Calculated properties

Formula	Space group	Case	Method	Result
tetragonal Ca2OTe	P4/nmm	p-type carriers	r2SCAN+SOC	Seebeck coefficient at 300 K (doping 1e+18 per cm³) 548 μV/K; Seebeck coefficient at 300 K (doping 1e+19 per cm³) 351 μV/K; Seebeck coefficient at 300 K (doping 1e+20 per cm³) 165 μV/K; Seebeck coefficient at 300 K (doping 1e+21 per cm³) 38 μV/K
monoclinic Cd2HgTe3	Cc	-	r2SCAN+rVV10	lattice thermal conductivity in its best direction at 300 K by the Boltzmann equation in r2SCAN 0.94 W/(m K)